Ca4SeS3 (P2/c, No. 13) / r²SCAN / average Ca Bader charge: 1.52 e / average Se Bader charge: -1.48 e / average S Bader charge: -1.53 e